Computed values

- Ta4TiC5 in R-3m: HSE06 volume of the unit cell (hexagonal axes, Z = 3) 324.4 Å³